{"compound": "Ag8V7MoF48", "space_group": "C2/m", "method": "r2SCAN", "remark": "the magnetic order is undecided", "net magnetisation per formula unit [μ_B]": 1.00}
{"compound": "CsCl-type HfIr", "method": "PBEsol", "magnetic moment [μB/formula unit]": 0.00}